Computed values

* SbTe (P-3m1, no. 164), at 300 kelvin: r2SCAN+rVV10 median phonon MFP for thermal transport 9.5 nm, median speed of heat-carrying phonons 1.2 km s⁻¹, median phonon lifetime (heat-carrying modes) 7.6 ps
* BaNiTeO₆ (P312, no. 149), at 300 kelvin: r2SCAN+U median phonon MFP for thermal transport 27 nm, median speed of heat-carrying phonons 2.7 km s⁻¹, median phonon lifetime (heat-carrying modes) 12 ps